First-principles data

Q: What does PBEsol give for MnBaSb (P4/nmm) (remark: not the ground state; without LO-TO splitting)?
A: The highest optical phonon frequency at Γ is 172 cm^-1.